r²SCAN+U gives a (120)-oriented Ni9CuO10 surface (#2) (outermost layer O, subsurface CuNi9O8, from the bulk band edges) an E_vac − E_CBM of 3.7 eV. PBEsol gives CoRh5 (#123) a heat of formation of 0.0 eV per atom. r²SCAN+rVV10 predicts that LiYbBi (Pnma) has an interband contribution to ε2 at 0.5 eV of 10, an interband contribution to ε2 at 0.75 eV of 10, an interband contribution to ε2 at 1 eV of 6.8, an interband contribution to ε2 at 1.25 eV of 6.8, an interband contribution to ε2 at 1.5 eV of 4.5 and an interband contribution to ε2 at 2 eV of 5.1. r²SCAN+U predicts that Fe4Cu3NdO12 (#204) (remark: 4f levels left out) has an energy above the convex hull of 21 meV/atom, a ρ_calc of 6.14 g cm⁻³ and a total moment (4f moments not included) of 0.00 μB per formula unit. r²SCAN+rVV10 gives Ni2ZrTe3 (P21/m) a DOS at the Fermi level (SOC included) of 0.70 per eV per atom. DD-RSH-CAM gives antisite rhodium on the silver sublattice (Rh_Ag) in delafossite RhAgO2 a donor level (0/+) above Ev of 0.50 eV, a donor level (0/+) below Ec of 1.92 eV, an acceptor level (-/0) above Ev of 1.93 eV, an acceptor level (-/0) below Ec of 0.49 eV, a double acceptor level (2-/-) above Ev of 2.39 eV and a double acceptor level (2-/-) below Ec of 0.03 eV. r2SCAN gives CaBa4Te5 (#166) a lowest zone-center optical phonon frequency (negative if imaginary) of 35.20 cm⁻¹. r²SCAN+U gives MnAlO5P (#14) a Bader volume averaged over Mn sites of 11.3 Å^3, a Bader volume averaged over Al sites of 3.5 Å^3, a Bader volume averaged over P sites of 2.7 Å^3 and a Bader volume averaged over O sites of 16.5 Å^3. PBEsol gives Cs5Ca10Br2Cl2F21 (C2) a computed E_gap of 4.4 eV. PBEsol gives La2MgNa (#25) a heat of formation of 0.1 eV per atom. r2SCAN predicts that Pt2YGe3 (#12) has an atomic volume of 18 Å³/atom. r2SCAN predicts that Cd2Rb3CsGe2 (#6) has a shortest Cd–Ge bond length of 2.60 Å, a shortest Rb–Ge bond length of 3.73 Å, a shortest Cs–Rb bond length of 3.78 Å and a distance between nearest rubidium atoms of 3.79 Å.